DFT results

Ca3Ni2P3 (space group Cmcm) by r²SCAN => unit cell volume (32 atoms) 582.1 Å³, volume per atom 18.19 Å³
cubic HfAuIn (space group F-43m) by PET-MAD-S 1.6 (machine-learned potential) => conventional cell volume (12 atoms) 265.0 Å³
orthorhombic ReRh<sub>2</sub> (space group Immm) by MACE-MPA-0 (machine-learned potential) => unit cell volume (Z = 2) 85.72 Å³, volume per atom 14.29 Å³
rhombohedral PbB<sub>2</sub>GeO<sub>6</sub> (space group R-3) by GGA-PBE => volume of the unit cell (hexagonal axes) 345.7 Å³, number of atoms in the cell 30
α-PbO2-type SnO2 (space group Pbcn) by SOGGA => unit cell volume 142.8 Å³, number of atoms in the cell 12
layered LiRhO<sub>2</sub> (space group R-3m) by GGA-PBEsol => conventional cell volume (hexagonal axes, 12 atoms) 111.7 Å³
hexagonal zinc telluride (ZnTe) (space group P6<sub>4</sub>22) by MACE-MPA-0 (machine-learned potential) => unit cell volume 159.4 Å³, number of atoms in the cell 6, volume per atom 26.57 Å³
tetragonal WNiCu<sub>2</sub> (space group P4mm) by GGA-PBEsol => volume of the unit cell (Z = 1) 48.76 Å³, volume per atom 12.19 Å³